Computed values

[r2SCAN] Ba₄GaNbO₈ (P2₁/c): mean Bader basin volume V_Bader of Ba = 23.7 Å³, mean Bader basin volume V_Bader of Ga = 9.2 Å³, mean Bader basin volume V_Bader of Nb = 9.0 Å³, mean Bader basin volume V_Bader of O = 15.2 Å³
[r²SCANh] Zn2SiS4 (I-4): average volume per atom = 20.0 Å^3/atom
[r²SCAN+rVV10 shifted to the HSE06 gap] CaCl2-type CaBr₂: index of refraction for a-polarized light (589 nm) = 1.78, real part of the refractive index for E ∥ b at 589 nm = 1.79, index of refraction for c-polarized light (589 nm) = 1.81
[r²SCAN+D3(BJ)] TaWV₂S₈ (Pmm2), ε_biax = +1.6% in the (010) plane: min. optical phonon freq. at Γ (imag. as negative) = 26.12 cm^-1
[r2SCAN] La2Pd3PtGa4 (P-4m2): real part of the relative permittivity at 633 nm = -6.7, imaginary part of the dielectric function at 633 nm = 14
[HSE06] Ba₃ZnON₂ (P4/mmm), substitutional K impurity at the Ba site, Wyckoff position 1a (0, 0, 0): (−/0) CTL above the VBM = 0.00 eV, (−/0) CTL below the CBM = 1.29 eV
[r2SCAN] Ba₂CuWO₆ (C2/m): formation enthalpy = -2.48 eV per atom
[r2SCAN] Nb₂Tc (I4/mmm), (101) slab: surface energy = 3.02 J m-2
[r²SCAN with HSE06 band edges] SrCuScSe2S (Cmcm), Se on S's site, in the growth that favours it most: formation energy with the Fermi level at midgap = 0.02 eV
[r2SCAN] Zn₃ScAlO₆ (R3m): mass-specific isochoric heat capacity at 298 K = 0.567 J/(g K)
[r2SCAN] Ag2BeSiS4 (I-42m), (102) surface: surface energy = 0.47 J m-2
[r2SCAN] Ni₃Au₂In₂ (R3̄m): formation enthalpy = -0.05 eV per atom
[r²SCAN+rVV10] Pca21 HfO2(210) on C2/c Nb2O5(100): separation work = 1.95 J m-2, shortest nearest-neighbor distance across the interface = 1.99 Å, interface dipole potential = -0.529 eV
[r²SCAN+rVV10] Hf2AlO (P63/mmc): formation enthalpy = -1.46 eV per atom
[PBEsol] Hf3Cu (P4/mmm): min. optical phonon freq. at Γ (imag. as negative) = 80.13 cm^-1, phonon contribution to the basal-plane electrical resistivity at 300 K = 35.41 uOhm cm, phonon-limited resistivity along the c axis at 300 K = 56.59 uOhm cm, electron-phonon coupling strength λ = 0.401, conduction-electron mean free path at 300 K = 4.064 nm
[r²SCAN+U] Mn3TeO6 (R-3): modulus of rigidity (G) = 51.3 GPa, E-modulus = 136 GPa, Poisson ratio = 0.33, density = 5.28 g/cm³, inverse volume compressibility = 129 GPa, universal anisotropy = 0.41 [lab value: density = 5.31 g/cm³ (Mg3TeO6 type, X-ray density)]